Calculated properties

Formula  Symmetry  Functional  Remark  Result
MoCu  P4/nmm  DFT-LDA  -  unit cell volume (Z = 2) 53.17 Å³; volume per atom 13.29 Å³
perovskite-type NdRh3B  -  r2SCAN meta-GGA  -  volume of the conventional unit cell (5 atoms) 75.65 Å³
B1 gadolinium monoarsenide  -  r2SCAN meta-GGA  -  unit cell volume (Z = 4) 204.2 Å³; volume per atom 25.52 Å³
Ni8 Y2 Zn9  R-3m  r2SCAN meta-GGA  -  volume of the unit cell (hexagonal axes, Z = 3) 779.2 Å³
Fr2 I5 Mo1 O1  I4mm  PBEsol+U  not the ground state  unit cell volume 743.4 Å³; number of atoms in the cell 18
Ge5 Se1 Y8  I-4  r2SCAN meta-GGA  -  unit cell volume (28 atoms) 686.3 Å³; volume per atom 24.51 Å³
Cr1 N5 Ti3 Zr1  Cm  DFT (PBEsol)  -  unit cell volume 194.2 Å³; number of atoms in the cell 20
O32 Sn3 V1 Zr12  I-42m  r2SCAN meta-GGA  -  unit cell volume 1071 Å³; number of formula units Z 2
Ag1 N4 Na1 Ta2  P1  DFT (PBEsol)  -  volume of the conventional unit cell (24 atoms) 356.7 Å³
VSi2C3  P3m1  DFT-LDA  -  unit-cell volume 62.87 Å³; number of atoms in the cell 6; volume per atom 10.48 Å³
Bi1 Fe1 Nb1 O6 Sr1  R3  mBEEF  -  cell volume V (hexagonal axes) 408.0 Å³; number of formula units Z 3
GaBP2  P3m1  DFT (PBEsol)  -  volume of the conventional unit cell (Z = 1) 62.25 Å³; volume per atom 15.56 Å³
As1 Nb6 P3 Sc2  Amm2  r2SCAN meta-GGA  -  volume of the unit cell 405.9 Å³; number of formula units Z 2; volume per atom 16.91 Å³
Co1 I3 Rb1  Pm-3m  r²SCAN+rVV10  -  cell volume 174.2 Å³; number of formula units Z 1
copper(I) chromite  C2/m  DFT (PBEsol)  -  unit cell volume (8 atoms) 84.30 Å³
InAl  Pm-3m  DFT (PBE)  -  unit-cell volume 45.26 Å³; number of formula units Z 1
Se5 Ta1 V1  I4mm  MACE-MPA-0 (machine-learned potential)  -  unit-cell volume 523.8 Å³; number of atoms in the cell 14
Cd3 K4 O6 Zn1  P1  DFT (PBEsol)  -  unit cell volume 242.2 Å³; number of formula units Z 1
Ba1 Ni2 O6 Ti1  C2/m  r²SCAN+U  -  unit cell volume 1862 Å³; number of atoms in the cell 160
WMoAl2  Cmmm  MS2  -  unit cell volume (8 atoms) 121.3 Å³
Ag5 Pt1  Pmmm  r²SCAN+rVV10  -  unit-cell volume 99.13 Å³; number of atoms in the cell 6
Al1 Au1 Zn2  P4/mmm  DFT-LDA  -  unit cell volume (4 atoms) 59.35 Å³
Fe1 Se6 Ta2  P-31m  r²SCAN+rVV10  -  unit cell volume (Z = 1) 202.0 Å³; volume per atom 22.44 Å³
Ti<sub>2</sub>GeC MAX phase  P6<sub>3</sub>/mmc  r2SCAN meta-GGA  -  unit-cell volume (8 atoms) 106.4 Å³
As2 Au1 La1 Zn1  Cm  r²SCAN+rVV10  -  unit-cell volume 222.4 Å³; number of formula units Z 2
Co2 Ga1 Nb2 Sb1  I-42d  DFT (PBEsol)  -  volume of the conventional unit cell 386.0 Å³; number of formula units Z 4
B4 Lu1 Y3  Cm  HSE06 hybrid DFT  -  unit-cell volume (16 atoms) 288.3 Å³
Ba4AsCl5  Immm  r²SCAN+rVV10  -  unit cell volume 716.6 Å³; number of formula units Z 2
titanium(IV) telluride  P6<sub>3</sub>mc  r²SCAN+rVV10  -  unit cell volume 167.8 Å³; number of formula units Z 2
C6 Si5 W1  P3m1  DFT (PBEsol)  -  unit-cell volume (12 atoms) 128.8 Å³
F6 In1 Lu1  R-3  r²SCAN+U  -  cell volume (hexagonal axes, 24 atoms) 408.7 Å³
CdZn2SSe2  I-4m2  r2SCAN meta-GGA  -  volume of the unit cell (Z = 2) 281.7 Å³